{"formula": "BiSb7Te12", "sg": "R3m", "xc": "PBE+D3(BJ)", "unit cell volume (hexagonal axes) [Å³]": 1901, "number of formula units Z": 3}
{"formula": "IrSn2Pb2", "sg": "Pnc2", "xc": "PBEsol", "unit cell volume (10 atoms) [Å³]": 242.7}
{"formula": "MgGa5", "sg": "P-62m", "xc": "OFR2", "unit cell volume (6 atoms) [Å³]": 107.7}
{"formula": "In2AlP2As", "sg": "Cm", "xc": "r2SCAN", "unit cell volume (Z = 2) [Å³]": 295.4}
{"formula": "Sc3Pd4Ge4", "sg": "Immm", "xc": "r²SCAN+rVV10", "unit cell volume [Å³]": 372.2, "number of formula units Z": 2}
{"formula": "HfAgAuZn", "sg": "F-43m", "xc": "r2SCAN", "unit cell volume (Z = 4) [Å³]": 275.7}
{"formula": "Ga2AlB2N5", "sg": "Cm", "xc": "HSE06", "unit cell volume [Å³]": 175.2, "number of atoms in the cell": 20}
{"formula": "Ti2Ge", "sg": "P6_3/mmc", "xc": "MACE-MPA-0 (machine-learned potential)", "unit cell volume (Z = 2) [Å³]": 94.88, "volume per atom [Å³]": 15.81}